DFT results

With r2SCAN+rVV10, we obtain for monoclinic Br4NaPm (P2/m) an intralayer electron effective mass of 0.85 m0, a density of states effective mass for electrons of 3.2 m0, a conduction-band effective DOS at 300 K of 1.4e+20 cm^-3, a gap to the next-higher conduction band of 1.21 eV, a hole mass of 1.4 m0 and an in-plane effective mass of holes of 2.9 m0.

Calculations on monoclinic I4PuRb (C2/m) with r2SCAN+rVV10 yield an intralayer electron effective mass of 5.0 m0, a density of states effective mass for electrons of 7.5 m0, a conduction-band effective DOS at 300 K of 5.1e+20 cm^-3, an energy separation to the next conduction band of the same spin of 0.20 eV, an energy separation to the opposite-spin conduction band minimum of 1.72 eV and a hole mass of 21 m0.

With r2SCAN+U+rVV10, we obtain for triclinic Cl4LiNi (P-1) an intralayer electron effective mass of 2.5 m0, a density of states effective mass for electrons of 9.0 m0, a conduction-band effective DOS at 300 K of 6.8e+20 cm^-3, an energy separation to the next conduction band of the same spin of 1.60 eV, a hole mass of 2.6 m0 and an in-plane effective mass of holes of 2.2 m0.

With r2SCAN+U+rVV10, we obtain for monoclinic Mn5O12Ti (C2/m) an intralayer electron effective mass of 1.2 m0, a density of states effective mass for electrons of 1.6 m0, a conduction-band effective DOS at 300 K of 4.9e+19 cm^-3, an energy separation to the next conduction band of the same spin of 0.12 eV, an energy separation to the opposite-spin conduction band minimum of 0.68 eV and a hole mass of 4.3 m0.

With r2SCAN+rVV10, we obtain for monoclinic AgI4Sc (P2/m) an intralayer electron effective mass of 0.87 m0, a density of states effective mass for electrons of 5.3 m0, a conduction-band effective DOS at 300 K of 3.1e+20 cm^-3, a gap to the next-higher conduction band of 0.59 eV, a hole mass of 0.79 m0 and an in-plane effective mass of holes of 0.58 m0.